Simulation summary

HSE run on vanadium ditelluride (R-3m, #166) finished: computed electronic band gap of a single layer = 0.61 eV
r²SCAN run on B2AsP (P-4m2, #115), temp. 300 K finished: frequency at which the normalised accumulated lattice thermal conductivity reaches 50% = 149 cm^-1, frequency at which the normalised accumulated lattice thermal conductivity reaches 90% = 240 cm^-1
r²SCAN run on Sr2Cu3InGa4 (P-4m2, #115) finished: enthalpy of formation = -0.3 eV per atom
r2SCAN+rVV10 run on Pt3Bi4Te2 (P31m, #157) finished: incompressibility = 53 GPa
r²SCAN run on ordered Na0.5Li1.5Si3 (Pnma, #62) (remark: may be too low, without LO-TO splitting) finished: highest lattice vibrational frequency = 457 cm^-1
r2SCAN+rVV10 with HSE06 band edges run on film of IrGe(001) [Pnma] on Nd2O3(01-11) [P-3m1] (remark: this method failed a lab check: a barrier's change between two metals on one substrate; 4f levels left out) finished: n-type Schottky barrier height = 2.14 eV, p-type Schottky barrier height = 3.14 eV
rVV10 run on LaFBr2 (P63/mmc), on the lattice of LaFI2 (remark: without LO-TO splitting) finished: top zone-centre optical mode = 270 cm^-1
r²SCAN run on Y3WB7(100) surface (Cmcm, #63), Y3WB7 termination above Y3WB7 finished: mean in-plane tensile surface stress = 2.5 N/m
r²SCAN run on strontium metatantalate (Pnma, #62) finished: √⟨u²⟩ per Cartesian component for Sr at 298 K = 0.080 Å, √⟨u²⟩ per Cartesian component for Ta at 298 K = 0.060 Å, √⟨u²⟩ per Cartesian component for O at 298 K = 0.077 Å
rVV10 run on titanium dibromide (C2/m, #12), freestanding sheet, N = 2 layers finished: cleavage energy Ecl = 0.3 J/m^2
HSE run on molybdenite (molybdenum disulfide) (P6_3/mmc, #194), As interstitial (remark: further charges may be stable) finished: E_CBM - E(1+/2+) = 1.08 eV, E(1−/1+) - E_VBM = 0.62 eV, E_CBM - E(1−/1+) = 0.83 eV
r²SCAN run on AgBiF4 (I4_1md, #109) finished: 2p orbital population per F atom (occupied states) = 5.7, barycentre of the filled part of the F 2p band referenced to the valence band edge Ev = -4.03 eV
r²SCAN run on Ag2AsOF5 (Imm2) finished: ⟨ε∞⟩ = 2.37
HSE run on Lu6HgSnO12 (R3, #146) finished: enthalpy of formation = -3.0 eV per atom
DD-PBE0 run on AuAlS2 (P2/c, #13), +0.75% axial strain in the [001] direction finished: computed bandgap energy = 1.4 eV
r²SCAN run on H3OBr, neutral O vacancy in a sheet, simulation box of 35 atoms (remark: doubtful) finished: CBM depth below vacuum = 1.9 eV
r²SCAN run on sodium hexachlororhodate(III) (P-31c, #163) finished: average on-site force constant of Na = 34 N/m, average on-site force constant of Rh = 317 N/m, average on-site force constant of Cl = 81 N/m
GGA-PBEsol run on InGaAl3As5 (Imm2, #44) finished: computed bandgap energy = 0.9 eV
r²SCAN run on LiHf2ZrRu2Ir3Al2Si (P3m1, #156) finished: computed smallest direct gap = 0.90 eV
r²SCAN run on ZrNbPt4 (C2/m, #12) finished: unscreened plasma frequency = 4.50 eV, r.m.s. Fermi speed = 6.60 ×10⁵ m/s, ρ·λ = 16.9 ×10⁻¹⁶ Ω m², minimum plasma energy ħω_p = 4.04 eV, max. plasma freq. = 4.76 eV, ρλ along the most favorable axis = 15.1 ×10⁻¹⁶ Ω m²
Boltzmann equation in r2SCAN run on CuCdAlS3 (Cm, #8) finished: proportion of the phonon thermal conductivity due to interband tunnelling at 300 K in r2SCAN = 2.00 %, ratio of maximum to minimum directional lattice thermal conductivity at 300 K from the Boltzmann transport equation with the r2SCAN functional = 1.43, lowest directional κL at 300 K (r2SCAN, phonon BTE) = 4.84 W/mK, mode-averaged phonon linewidth normalized by frequency at 300 K with the r2SCAN meta-GGA = 3.1 %, isotropic average of the lattice thermal conductivity tensor at 300 K (Boltzmann transport, r2SCAN meta-GGA) = 5.73 W/mK
r2SCAN with HSE06 band edges run on Ba2AgSi3 (Fddd, #70), substitutional N on the Si site, frac. coords [0.12, 0.47, 0.12], Wyckoff symbol 16f finished: E(0/1+) - E_VBM = 0.16 eV, donor ionization energy (0/1+) = 0.01 eV
r²SCAN run on Si3C4 (Pna2_1, #33) finished: incompressibility = 81 GPa
r2SCAN+rVV10 with HSE06 band edges run on TiGeTe6 (C2/m, #12), substitutional I on the Te site, Wyck. 4i, x/a = 0.35, y/b = 0, z/c = 0.98 finished: E(0/1+) - E_VBM = 0.56 eV, donor ionization energy (0/1+) = 0.00 eV, acceptor ionization energy (1−/0) = 0.56 eV, E_CBM - E(1−/0) = 0.00 eV